| Compound | Symmetry | Method | Result |
|---|---|---|---|
| Ni3Pb2S2 | R-3m | SevenNet-0 (machine-learned potential) | unit cell volume (hexagonal axes) 382.9 Å³; number of atoms in the cell 21 |
| MoBS3 | P-3m1 | r²SCAN+rVV10 | unit cell volume 162.8 Å³; number of formula units Z 2 |